At the r²SCAN+rVV10 level, B₃N₃H₃Br₃ (space group Pnma, No. 62) shows an average Bader charge of B of 2.16 e, an average Bader charge of N of -1.96 e, an average Bader charge of H of 0.45 e and an average Bader charge of Br of -0.65 e.
According to r²SCAN+rVV10, TlHg₂PaCl₆ (space group Fm-3m, No. 225) has an average Bader charge of Tl of 0.82 e, an average Bader charge of Hg of 0.03 e, an average Bader charge of Pa of 2.67 e and an average Bader charge of Cl of -0.59 e.
According to r2SCAN, La₂Au₃ZnAl₄ (space group P-4m2, No. 115) has an average Bader charge of La of 1.56 e, an average Bader charge of Au of -2.68 e, an average Bader charge of Zn of -0.75 e and an average Bader charge of Al of 1.41 e.
According to r²SCAN+rVV10, Fr₃BrF₂ (space group Immm, No. 71) has an average Bader charge of Fr of 0.88 e, an average Bader charge of Br of -0.84 e and an average Bader charge of F of -0.90 e.